Simulation summary

- NaHgIn3Sb4 (#215): r²SCAN+rVV10 cell volume V 291.1 Å³, number of formula units Z 1, volume per atom 32.34 Å³
- YRu2Cd3 (#191): r2SCAN meta-GGA cell volume V 119.3 Å³, number of formula units Z 1
- Ni2As (#225): r²SCAN+rVV10 cell volume V (12 atoms) 157.7 Å³
- CaZrGe2O7 (C2): HSE06 hybrid DFT cell volume V 295.9 Å³, number of atoms in the cell 22, volume per atom 13.45 Å³